Sr2Cu2HfS5 (C2/m, no. 12) by a learned potential, harmonic, at constant volume, without any electrons' part, on a structure that the potential relaxed and DFT didn't -> constant-volume heat capacity C_V at 298 K (MLIP, harmonic approximation) 231 J/(mol K)
Pd8Bi2Se (Immm, no. 71) by DFT-r2SCAN -> energy above the hull (EAH) 64 meV/atom, cohesive energy E_c 3.82 eV per atom, density of states at the Fermi level 0.53 per eV per atom, band value of the electronic specific heat coefficient 13.8 mJ/(mol K²), theoretical density 11.6 g/cm3, formation energy per atom including spin-orbit coupling -0.147 eV per atom
Rb6OTe2 (P-3m1) by r2SCAN+rVV10 -> 50 K vibrational entropy 106.2 J/(mol K), 100 K vibrational entropy 224.1 J/(mol K), 200 K vibrational entropy 365.4 J/(mol K), 298 K vibrational entropy 451.8 J/(mol K), 600 K vibrational entropy 606.6 J/(mol K), 1000 K vibrational entropy 720.9 J/(mol K)
Hf3CuAu2Zn3 (P-62m) by DFT-r2SCAN -> energy above the hull (EAH) 7 meV/atom, cohesive energy E_c 4.20 eV per atom, density of states at the Fermi level 0.26 per eV per atom, band value of the electronic specific heat coefficient 5.49 mJ/(mol K²), theoretical density 12.85 g/cm3, formation energy per atom including spin-orbit coupling -0.421 eV per atom
Sr2Ca4As3F2 (I4/mmm, no. 139) by DFT-r2SCAN -> energy above the hull (EAH) 64 meV/atom, cohesive energy E_c 4.08 eV per atom, density of states at the Fermi level 0.30 per eV per atom, band value of the electronic specific heat coefficient 7.8 mJ/(mol K²), theoretical density 3.79 g/cm3
Zr6N (P-31m, no. 162) by DFT-r2SCAN -> 50 K vibrational entropy 18.2 J/(mol K), 100 K vibrational entropy 70.7 J/(mol K), 200 K vibrational entropy 158.2 J/(mol K), 298 K vibrational entropy 219.8 J/(mol K), 600 K vibrational entropy 336.0 J/(mol K), 1000 K vibrational entropy 423.5 J/(mol K)
SmNiGa2 (Cmmm, no. 65) by DFT-r2SCAN -> energy above the hull (EAH) 0.0 meV/atom, density of states at the Fermi level 0.51 per eV per atom, band value of the electronic specific heat coefficient 4.80 mJ/(mol K²), theoretical density 7.87 g/cm3
CaZn6 (Pnma) by DFT-r2SCAN -> energy above the hull (EAH) 22 meV/atom, cohesive energy E_c 1.78 eV per atom, density of states at the Fermi level 0.22 per eV per atom, band value of the electronic specific heat coefficient 3.64 mJ/(mol K²), theoretical density 6.28 g/cm3
Ba4InTaO8 (Cmmm) by r2SCAN, harmonic, at constant volume -> harmonic heat capacity C_V at 298 K (r2SCAN) 298 J/(mol K)
Zr2AgAl (Pmmm) by DFT-r2SCAN -> energy above the hull (EAH) 102 meV/atom, cohesive energy E_c 4.70 eV per atom, density of states at the Fermi level 0.78 per eV per atom, band value of the electronic specific heat coefficient 7.36 mJ/(mol K²), theoretical density 6.75 g/cm3
Rh2IrPt (P4/mmm, no. 123) by DFT-r2SCAN -> energy above the hull (EAH) 0.0 meV/atom, cohesive energy E_c 5.97 eV per atom, density of states at the Fermi level 1.02 per eV per atom, band value of the electronic specific heat coefficient 9.60 mJ/(mol K²), theoretical density 17.31 g/cm3, formation energy per atom including spin-orbit coupling -0.057 eV per atom
Cu2Ge2AsP3 (C2, no. 5) by DFT-r2SCAN -> isochoric heat capacity C_V at T = 50 K 46.4 J/(mol K), isochoric heat capacity C_V at T = 100 K 101.6 J/(mol K), isochoric heat capacity C_V at T = 200 K 160.0 J/(mol K), isochoric heat capacity C_V at T = 298 K 179.2 J/(mol K), isochoric heat capacity C_V at T = 600 K 194.4 J/(mol K), isochoric heat capacity C_V at T = 1000 K 197.6 J/(mol K)
Ti2MnCo (P4/mmm) by DFT-r2SCAN -> energy above the hull (EAH) 0.0 meV/atom, cohesive energy E_c 4.62 eV per atom, density of states at the Fermi level 0.29 per eV per atom, band value of the electronic specific heat coefficient 2.72 mJ/(mol K²), theoretical density 6.69 g/cm3
RuIr3O8 (Immm) by DFT-r2SCAN -> 50 K vibrational entropy 7 J/(mol K), 100 K vibrational entropy 35 J/(mol K), 200 K vibrational entropy 109 J/(mol K), 298 K vibrational entropy 180 J/(mol K), 600 K vibrational entropy 349 J/(mol K), 1000 K vibrational entropy 492 J/(mol K)
Mg2Pd3Cu3 (Pmmm, no. 47) by DFT-r2SCAN -> energy above the hull (EAH) 43 meV/atom, cohesive energy E_c 3.80 eV per atom, density of states at the Fermi level 0.21 per eV per atom, band value of the electronic specific heat coefficient 3.92 mJ/(mol K²), theoretical density 8.32 g/cm3
TlPbH2Cl8 (P-1, no. 2) by r2SCAN+rVV10 -> energy above the hull (EAH) 83 meV/atom, cohesive energy E_c 2.54 eV per atom, density of states at the Fermi level 0.14 per eV per atom, band value of the electronic specific heat coefficient 4.0 mJ/(mol K²), theoretical density 3.76 g/cm3, formation energy per atom including spin-orbit coupling -0.794 eV per atom